RbAuZn in P4/nmm was studied in DFT (r2SCAN), where its crystallographic density D_x equals 6.80 g/cm³, its energy above the lowest-energy combination of other phases equals -12 meV per atom, its crystal binding energy relative to isolated atoms equals 2.12 eV atom⁻¹ and its density of states at the Fermi energy equals 0.35 per eV per atom.
CaU3N6 in P-3m1 was studied in DFT (r2SCAN), where its crystallographic density D_x equals 10.27 g/cm³, its crystal binding energy relative to isolated atoms equals 6.29 eV atom⁻¹ and its density of states at the Fermi energy equals 0.31 per eV per atom.
Within r2SCAN+rVV10, La2AcTl in P4/mmm is found to have a crystallographic density D_x of 8.76 g/cm³, an energy above the lowest-energy combination of other phases of 52 meV per atom, a crystal binding energy relative to isolated atoms of 3.94 eV atom⁻¹ and a density of states at the Fermi energy of 1.60 per eV per atom.
Within DFT (r2SCAN), NaZr2Zn6 in P6/mmm is found to have a crystallographic density D_x of 5.97 g/cm³, an energy above the lowest-energy combination of other phases of 53 meV per atom, a crystal binding energy relative to isolated atoms of 2.59 eV atom⁻¹ and a density of states at the Fermi energy of 0.65 per eV per atom.
HoSeF in P4/nmm was studied in DFT (r2SCAN), where its crystallographic density D_x equals 8.38 g/cm³ and its energy above the lowest-energy combination of other phases equals 41 meV per atom.
Within DFT (r2SCAN), Y3Sc2Al5B20 in Cmmm is found to have a crystallographic density D_x of 3.97 g/cm³, an energy above the lowest-energy combination of other phases of 14 meV per atom, a crystal binding energy relative to isolated atoms of 5.94 eV atom⁻¹ and a density of states at the Fermi energy of 0.12 per eV per atom.
Fe2RuRh in Fm-3m was studied in DFT (r2SCAN), where its crystallographic density D_x equals 9.76 g/cm³, its energy above the lowest-energy combination of other phases equals 55 meV per atom, its crystal binding energy relative to isolated atoms equals 5.36 eV atom⁻¹ and its density of states at the Fermi energy equals 0.34 per eV per atom.
Within DFT (r2SCAN), TmNi2In in Pmma is found to have a crystallographic density D_x of 9.73 g/cm³, an energy above the lowest-energy combination of other phases of -7 meV per atom and a density of states at the Fermi energy of 0.66 per eV per atom.
KBiO2 in C2/c was studied in r2SCAN+rVV10, where its crystallographic density D_x equals 6.31 g/cm³, its energy above the lowest-energy combination of other phases equals -58 meV per atom and its crystal binding energy relative to isolated atoms equals 3.84 eV atom⁻¹.
cubic UPtSn in F-43m, no. 216 was studied in DFT (r2SCAN), where its crystallographic density D_x equals 12.38 g/cm³, its energy above the lowest-energy combination of other phases equals -44 meV per atom, its crystal binding energy relative to isolated atoms equals 5.57 eV atom⁻¹ and its density of states at the Fermi energy equals 0.31 per eV per atom.
rhombohedral Lu2Ni6Zn11 in R-3m, no. 166 (without spin polarization) was studied in DFT (r2SCAN), where its crystallographic density D_x equals 9.00 g/cm³, its crystal binding energy relative to isolated atoms equals 3.04 eV atom⁻¹ and its density of states at the Fermi energy equals 0.521 per eV per atom.
orthorhombic TlCu2O2 in Imma, no. 74 was studied in DFT (r2SCAN), where its crystallographic density D_x equals 8.04 g/cm³, its energy above the lowest-energy combination of other phases equals -20 meV per atom and its crystal binding energy relative to isolated atoms equals 3.78 eV atom⁻¹.